DFT-PBEsol gives delafossite copper gallium oxide (R$\bar{3}$m) (remark: doubtful) a κ$_{L}$ along the c axis at 300 K of 41.46 W/(m K). DFT-PBEsol gives K3LiBr4 (Pm-3m) a hole eff. mass (directional harmonic avg.) of 1.143 m_0, a polycrystalline shear modulus in the Voigt-Reuss-Hill approximation of 9.17 GPa, a Young's modulus (Voigt–Reuss–Hill average) of 23.45 GPa, a largest normal-mode wavenumber at the simulation cell's Brillouin-zone center of 150.3 cm^-1, a Poisson's ratio from the Hill-averaged bulk and shear moduli of 0.278 and an aggregate compressional wave velocity V$_{P}$ of 3.220 km s⁻¹. Measurements on Au0.5Pt0.5 (alloy) find a resistivity of 43.5 μΩ cm (quenched single-phase solid solution, approximate maximum near 50% Au). DFT-PBEsol predicts that rhombohedral PtAu (R$\bar{3}$m) has a lowest ω$_{opt}$(Γ) (< 0 if imaginary) of 68.48 cm^-1, an ab-plane electron-phonon resistivity at 300 K of 4.378 uOhm cm, a ρ$_{c}$ (phonon-limited, 300 K) of 3.275 uOhm cm, a λ$_{ep}$ of 0.187 and an electronic mean free path at T = 300 K of 26.20 nm. GLLB-SC gives Na2O2 (P-62m) a calculated ΔE$_{g}$ (smallest vertical gap minus band gap, GLLB-SC) of 0.35 eV. DFT-r2SCAN gives LiMn2Ge (Fm-3m) a density of 5.63 g/cm3, a crystal binding energy relative to isolated atoms of 3.15 eV/atom and a total DOS at the Fermi energy of 0.32 per eV per atom. DFT-r2SCAN predicts that hexagonal Ba$_{3}$Hf$_{2}$SnO$_{9}$ (P6$_{3}$/mmc) has a density of 7.64 g/cm3, a signed distance to the hull of all other phases (positive above) of 63 meV atom⁻¹ and a crystal binding energy relative to isolated atoms of 6.38 eV/atom. DFT-r2SCAN predicts that orthorhombic CeOsB$_{2}$ (Pnma) has a bulk elastic modulus of 213 GPa. DFT-PBEsol predicts that calcite-type scandium borate has an elastic Debye temperature θ$_{D}$ of 746.2 K. DFT-HSE06 predicts that CsLaSe2 (R-3m) has a calculated min. direct gap of 3.24 eV. Experimentally, Al0.75Ga0.25As (alloy, F-43m) has a band gap of 2.0 eV (300 K, indirect, Schottky barrier photoresponse). DFT-PBEsol gives cubic ordered Al$_{0.75}$Ga$_{0.25}$As (P$\bar{4}$3m) a calculated E$_{gap}$ of 1.05 eV. When NaHg (Cmcm) is measured, the formation enthalpy is -11 kcal/mol. DFT-r2SCAN predicts that NaHg (Pm-3m) has a ΔH$_{f}$ of -0.25 eV/atom. PBE+D3(BJ) predicts that a sheet of SnPtS4 (P2/m) (1 layer) has a cleavage energy E$_{cl}$ of 0.42 J m⁻².